First-principles data

Task: estimate the r²SCAN result for Hf2 Ir3 Yb1 (P4/mmm).
Answer: nearest-neighbour Hf–Ir distance 2.73 Å and nearest-neighbour Yb–Ir distance 3.07 Å

Task: estimate the r2SCAN+rVV10 result for In3AsSe3 (Pmn21).
Answer: nearest-neighbour In–Se distance 2.52 Å and nearest-neighbour In–As distance 2.60 Å

Q: What does r2SCAN+rVV10 give for As1 Fr1 S3 (Immm)?
A: The nearest-neighbour As–S distance is 2.10 Å and the nearest-neighbour Fr–S distance is 3.68 Å.

Task: estimate the r2SCAN+rVV10 result for Cl6 K1 Pb1 Pu1 (P4_2nm).
Answer: nearest-neighbour Pu–Cl distance 2.72 Å, nearest-neighbour Pb–Cl distance 2.88 Å and nearest-neighbour K–Cl distance 3.00 Å

Q: What does r²SCAN give for Ge1 Ni2 Zr2 (P4/mbm)?
A: The closest Ni–Ni contact distance is 2.44 Å, the nearest-neighbour Zr–Ni distance is 2.57 Å and the nearest-neighbour Ni–Ge distance is 2.70 Å.

Task: estimate the r²SCAN result for ordered Mg0.5Zn0.5Zr (P4mm).
Answer: nearest-neighbour Mg–Zn distance 2.81 Å, nearest-neighbour Zr–Zn distance 2.93 Å and closest Zr–Zr contact distance 3.14 Å

Q: What does r²SCAN give for Ga1 Rh2 Zr1 (I4/mmm)?
A: The nearest-neighbour Rh–Ga distance is 2.74 Å and the nearest-neighbour Rh–Zr distance is 2.74 Å.

Task: estimate the r2SCAN+rVV10 result for C15H18N2O2S (P-1).
Answer: nearest-neighbour H–N distance 1.03 Å, nearest-neighbour C–H distance 1.08 Å, nearest-neighbour C–N distance 1.33 Å, closest C–C contact distance 1.37 Å and nearest-neighbour O–S distance 1.45 Å

Q: What does r2SCAN+rVV10 give for Ce1 K2 Te4 U1 (P2/m)?
A: The nearest-neighbour U–Te distance is 3.19 Å, the nearest-neighbour Ce–Te distance is 3.21 Å and the nearest-neighbour K–Te distance is 3.50 Å.

Q: What does r²SCAN give for La1 Na1 S4 Si1 (P2_1)?
A: The nearest-neighbour Si–S distance is 2.09 Å, the nearest-neighbour La–S distance is 2.88 Å and the nearest-neighbour Na–S distance is 2.94 Å.

Q: What does r²SCAN give for Ba3 Ga2 Si4 (C2/m)?
A: The closest Si–Si contact distance is 2.38 Å, the nearest-neighbour Ga–Si distance is 2.43 Å and the nearest-neighbour Ba–Si distance is 3.43 Å.

Q: What does r2SCAN+rVV10 give for As4 Cl1 Cu1 S3 (Pbcm)?
A: The nearest-neighbour Cu–S distance is 2.23 Å, the nearest-neighbour As–S distance is 2.24 Å and the nearest-neighbour Cu–Cl distance is 2.36 Å.